First-principles data

[PET-OMat-S+D3(BJ) (machine-learned potential)] monoclinic Sb2SeSTe in P2/m, No. 10: unit cell volume = 274.1 Å³, number of formula units Z = 2, volume per atom = 27.41 Å³
[r2SCAN+rVV10] rhombohedral Ni3Hf3Sb4 in R3m, No. 160: unit cell volume (hexagonal axes, Z = 3) = 642.0 Å³, volume per atom = 21.40 Å³
[PBE] orthorhombic ordered Ba0.5Ca0.5Ga2 in Pmmm, No. 47: unit cell volume = 160.1 Å³, number of atoms in the cell = 6
[r2SCAN+rVV10] tetragonal FeCoZnCuS4 in I-4, No. 82: unit cell volume (Z = 2) = 290.6 Å³
[PBE] Ge2Si in Pm: unit cell volume = 272.1 Å³, number of formula units Z = 4
[r2SCAN+rVV10] triclinic SnK2H2S3 in P1, No. 1: unit cell volume = 187.7 Å³, number of atoms in the cell = 8
[PBEsol] trigonal ZrSiC2 in P3m1, No. 156: unit cell volume = 105.1 Å³, number of atoms in the cell = 8
[r2SCAN+rVV10] tetragonal Mo2Zr5 in I4/mmm, No. 139: unit cell volume (14 atoms) = 289.1 Å³, volume per atom = 20.65 Å³
[r2SCAN] monoclinic GaCu2Ge in P21, No. 4: unit cell volume = 118.6 Å³, number of formula units Z = 2
[PET-OMAD-S+D3(BJ) (machine-learned potential)] orthorhombic Cd2BeS3 in Cmc21, No. 36: unit cell volume (24 atoms) = 477.5 Å³
[r2SCAN] triclinic In6SnO14H7 in P1, No. 1: unit cell volume (Z = 2) = 570.6 Å³
[r2SCAN] tetragonal Ga2Pt7Ir2Mn8 in I4mm, No. 107: unit cell volume (Z = 2) = 569.6 Å³
[rVV10] rhombohedral C3H12InN in R3m, No. 160 (remark: doubtful): unit cell volume (hexagonal axes, 51 atoms) = 527.8 Å³, volume per atom = 10.35 Å³
[PET-OMAD-S (machine-learned potential)] half-Heusler TiNiGe in F-43m: unit cell volume = 175.0 Å³, number of atoms in the cell = 12
[AM05] trigonal Sn6Cu5Pd in P-3m1, No. 164: unit cell volume (Z = 1) = 221.4 Å³
[r2SCAN] tetragonal Ga2Hf6N in P4/mmm, No. 123: unit cell volume = 163.0 Å³, number of atoms in the cell = 9